DFT results

Q: What does r2SCAN give for monoclinic TaRh₂Pt₄ (space group C2/m)?
A: The spectral reflectance R(λ) at 450 nm is 62 %, the spectral reflectance R(λ) at 550 nm is 66 %, the spectral reflectance R(λ) at 633 nm is 69 % and the spectral reflectance R(λ) at 650 nm is 70 %.